Simulation summary

Crystal & Symmetry & System & Method & Result \\
\hline
junction between Si0.875Sn0.125 and Ge grown on Ge(001) & - & - & HSE06 with spin–orbit coupling & conduction band offset of Ge with respect to Si0.875Sn0.125 0.484 eV; calculated bandgap of Ge 0.716 eV \\
RbKCu4Cl4I2 & No. 6 & +4.5% biaxial strain in the (100) plane, other dimensions held & r2SCAN & me* 0.40 m0 \\
Cu3TiSe4 & No. 215 & - & r2SCAN & real part of the dielectric function at 633 nm 7.8; imaginary part of the relative permittivity at 633 nm 0.68 \\
ZrPtGe & No. 62 & (001)-oriented surface, 3.8 Å film & r2SCAN & specific surface energy 2.0 J/m2 \\